DFT results

r2SCAN+SOC predicts that SrCuZnGa2 intermetallic (I-4m2, no. 119) has a D(E) averaged from about 0.2 eV below to about 0.2 eV above EF of 0.422 states/eV per atom.
TPSS predicts that iron titanium silicide (Fe4TiSi3) (P4/mmm, no. 123) ((001) plane strained biaxially by +2%, remaining dimensions unchanged) has a D(E) averaged from about 0.2 eV below to about 0.2 eV above EF of 0.198 states/eV per atom.